Computed values

formula  symmetry  system  functional  remark  result
Rh2(SeO3)3  No. 176  -  r²SCAN  -  electron effective mass 3.70 m0
Sc4Ru3Ga  No. 166  -  r²SCAN  -  free-carrier plasma frequency 3.87 eV; vF,rms 4.46 ×10⁵ m/s; product of resistivity and mean free path 15.4 ×10⁻¹⁶ Ω m²; minimum plasma energy ħω_p 3.78 eV; highest plasma frequency ωp in any direction 3.92 eV; ρ × λ (best axis) 15.2 ×10⁻¹⁶ Ω m²
LiCuNiF6  No. 102  -  r2SCAN+U  -  hole effective mass in the ab plane 18 m0; effective mass of holes in the c direction 39 m0
La(SO4)Cl  No. 14  (11-2)-oriented surface, O-terminated, with O beneath  r²SCAN  -  theoretical E_gap at the surface 4.40 eV
Zr5Sb3Se  No. 193  S on the Se site, 1/4 substitution  GGA-PBEsol  -  ΔE_sub -1.1 eV
LiBH2  No. 8  -  r²SCAN  -  theoretical band-gap energy 2.8 eV
Sn4Ge5Si5  No. 160  (0001)-plane biaxial strain: -1%  r²SCAN  -  length of lattice vector a 4.101 Å; cell length c 71.31 Å; ρ_calc 4.693 g/cc; mean nearest-neighbor separation 2.484 Å; shortest center-to-vertex distance in the Ge coordination polyhedron 2.396 Å; longest Ge–X distance (X = first-shell neighbor) 2.645 Å
Ca6AgGa2  No. 136  -  r²SCAN  -  maximum ρλ over the transport axes 80.7 ×10⁻¹⁶ Ω m²
Ag2BeSiSe4  No. 82  P on the Si site  r2SCAN with HSE06 band edges  -  zero-phonon energy for hole capture at a centre of charge 0 1.47 eV; E_rel (h⁺ capture at q = 0) 0.38 eV; mean phonon energy of the q → q + 1 hole-capture transition with q = 0 27 meV; lower-bound estimate of the Huang–Rhys parameter S for hole trapping in charge state 0 13.8; classical activation barrier to radiationless hole capture at a centre of charge 0 0.78 eV; emission peak energy for radiative hole capture in charge state 0 1.09 eV
Ba3Fe2PbO9  No. 164  neutral antisite Pb on the Fe sublattice, relative to the pure elements, supercell of 30 atoms  HSE  doubtful: it includes the strain energy of another functional's geometry  energy of formation 1.9 eV
MgHgZn3S5  R3m  -  PET-OMat-S+D3(BJ) (machine-learned potential)  -  lowest q = 0 optical phonon frequency ν_opt (minus sign if imaginary) 28.85 cm-1
PtS2Cl6  No. 2  under an applied pressure of 2 GPa  TASK  -  electron effective mass 0.78 m0